1. MnGe (manganese monogermanide) (P213, #198), point defect V_Ge (q = 0), Ge-rich: DFT (r2SCAN) unrelaxed defect formation energy 0.98 eV, ΔM_tot 0.6 μ_B
2. SrPb5Se6 (C2/m, #12), at 1.5 GPa: rVV10 computed min. direct gap 0.789 eV
3. LiAgBaF6 (P312, #149): DFT (r2SCAN) computed bandgap 1.44 eV
4. Fr2AgBiBr2Cl4 (I4/mmm, #139): r2SCAN+D3(BJ)-ATM mean electronic dielectric constant ε∞ 4.122, orientationally averaged refractive index in the long-wavelength limit 2.030